DFT-r2SCAN gives SnIn3Cu8 [P3m1, trigonal] a hull distance of 51 meV/atom, an E_coh per atom of 3.45 eV per atom, a DOS at EF of 0.21 per eV per atom, a band-structure Sommerfeld coefficient γ_band of 6.0 mJ/(mol K²), a mass density of 9.05 g/cm3 and a ΔHf (incl. SOC) of 0.020 eV per atom.
DFT-r2SCAN predicts that InAg3Mg [P21/c, monoclinic] has a hull distance of 53 meV/atom, an E_coh per atom of 2.62 eV per atom, a DOS at EF of 0.31 per eV per atom, a band-structure Sommerfeld coefficient γ_band of 3.60 mJ/(mol K²) and a mass density of 8.13 g/cm3.
DFT-r2SCAN gives SnGa2Ag8 [Imm2, orthorhombic] a hull distance of 50 meV/atom, an E_coh per atom of 2.86 eV per atom, a DOS at EF of 0.27 per eV per atom, a band-structure Sommerfeld coefficient γ_band of 7.0 mJ/(mol K²), a mass density of 9.37 g/cm3 and a ΔHf (incl. SOC) of 0.038 eV per atom.
PBEsol+DMFT gives the (110) surface plane of VZr4N4 [I4/m, tetragonal] (film thickness 9.8 Å) a Sommerfeld coefficient γ of 18.819 mJ/(mol K²).